Simulation summary

Task: estimate the HSE06 result for trigonal ordered Mg0.25Cd0.75S (P3m1).
Answer: calculated Eg^dir 2.538 eV

Q: What does HSE12s give for tetragonal TiSiC2 (P-4m2) (+2% uniaxial strain along [001], other dimensions held)?
A: The calculated Eg^dir is 0.959 eV.

Q: What does HISS+SOC give for HfTi2SnC4 (P3m1)?
A: The calculated Eg^dir is 1.794 eV.

Q: What does LDA give for Al3GaInN5 (Imm2) (on the lattice of Sc3GaInN5)?
A: The calculated Eg^dir is 1.235 eV.

Task: estimate the HSE06 result for Ca3WO6 (C2/m) (-3% uniaxial strain along [100]).
Answer: calculated Eg^dir 4.664 eV

Q: What does HSE06 give for rhombohedral B4N2PAs (R3m) (-1.5% uniaxial strain along [0001])?
A: The calculated Eg^dir is 1.680 eV, the strain energy per atom is 3.846 meV per atom and the axial stress under uniaxial loading (tensile positive) is -9.089 GPa.

Q: What does GW (G₀W₀@r²SCAN) give for orthorhombic GaSeF (Pnnm)?
A: The calculated Eg^dir is 4.496 eV.

Task: estimate the LDA result for trigonal GaB2P3 (P3m1) (remark: doubtful: the gap is so narrow that the bands may be crossed or inverted).
Answer: calculated Eg^dir 1.245 eV

Task: estimate the DSH result for B3N2As (I-4m2) (-3.6% uniaxial strain along [001], other dimensions held).
Answer: calculated Eg^dir 1.958 eV

Task: estimate the HSE06 result for orthorhombic BaAgAsO4 (Cmcm).
Answer: calculated Eg^dir 4.007 eV

Task: estimate the PBEsol result for trigonal NaAgBaFeV2O8 (P3m1) (-1% biaxial strain in the (0001) plane) (remark: doubtful: a missing or small moment may come from starting with too little spin, or none).
Answer: calculated Eg^dir 0.929 eV

Task: estimate the HSE06 result for hexagonal ScAl2N3 (P-6m2) (+1.5% uniaxial strain along [1-100]).
Answer: calculated Eg^dir 3.688 eV, strain energy per atom 1.499 meV per atom and axial stress under uniaxial loading (tensile positive) 2.691 GPa